Calculated properties

1. Ba₃Ga₂Sn₇ [P2/m], 119Sn Mössbauer effect: r2SCAN site-averaged isomer shift δIS (CaSnO₃ or SnO₂ reference) 2.47 mm/s
2. Ca₂Ag₄InSn₃ [P-4m2], 119Sn Mössbauer effect: r2SCAN site-averaged isomer shift δIS (CaSnO₃ or SnO₂ reference) 1.93 mm/s
3. Sr₂PdSn₃ [Cm], 119Sn Mössbauer effect: r2SCAN site-averaged isomer shift δIS (CaSnO₃ or SnO₂ reference) 2.13 mm/s